Formula  Space group  Case  Theory  Remark  Result
Cu2CdSiTe2S2  Fmm2  at 300 K  r²SCAN  -  cubic forces at classical thermal displacements percent of harmonic 21; four phonon percent of heat carrying phonons scattering 15; tunnelling percent of conductivity 4
MgRh2Zn3Si2  P3m1  -  r²SCAN  metallic, and in good metals electrons carry most of the heat  bulk over shear modulus 1.95; longitudinal sound speed 5.81 km/s; transverse sound speed 3.20 km/s; mean sound speed 3.57 km/s; Debye temperature 432 K; minimum lattice thermal conductivity 1.1 W/(m K)
monoclinic PrTbYb2S6  #11  at 300 kelvin  r2SCAN+rVV10  -  lattice thermal conductivity 4.4 W/(m K); isotopically pure lattice thermal conductivity 4.4 W/(m K); lattice thermal conductivity in 100 nm grains 2.7 W/(m K); lattice thermal diffusivity 2.6 mm²/s; isochoric heat capacity 1.67 MJ/(m³ K); heat capacity weighted anharmonic linewidth percent of frequency 1.2
tetragonal ordered Ba0.5Sr4Ca0.5Be2TiN6  #129  -  r²SCAN  -  density 4.21 g/cm³
Ca4Sb2O(001) covered by CsPbF3(100)  -  -  r2SCAN+rVV10 with HSE06 band edges  -  valence offset (film less substrate) -2.68 eV
Sr2TeF2  I4/mmm  F vacancy  r2SCAN with HSE06 band edges  -  zero phonon line (electron capture at charge +1) 1.62 eV; mean phonon energy (electron capture at charge +1) 22 meV
MoP  P-6m2  +1.2% shear strain between [11-20] and [0001]  PBEsol  -  density of states within about 0.2 eV of the Fermi level 0.387 states/eV per atom; mean Fermi velocity 6.266 10⁵ m/s; energy relative to the unstrained cell 1.180 meV/atom; shear stress 2.225 GPa
orthorhombic CaCuZn3  #63  -  r²SCAN  -  elastic constant (C44) 30.8 GPa; elastic constant (C55) 14.4 GPa; elastic constant (C66) 29.5 GPa
tetragonal Nb4CrOsB4  #83  -  rev-vdW-DF2  -  volume 12 Å³ per atom
tetragonal Fe2Ni9Al  #123  -  r²SCAN  -  absorption of a small sphere in water (400 to 700 nm) 12 μm²/μm³; absorption of a small sphere in water (700 to 1350 nm) 3.5 μm²/μm³
monoclinic C11H13CuNO6  #4  -  r2SCAN+rVV10  -  energy above hull 179 meV/atom; cohesive energy 4.86 eV/atom; density 1.79 g/cm³
orthorhombic Sr2ZnO3  #62  V_Sr^{×}, Wyckoff 4c, x = 0.22, y = 0.25, z = 0.95, strontium-rich  r²SCAN  -  unrelaxed formation energy 9.50 eV; change of net moment 2 μB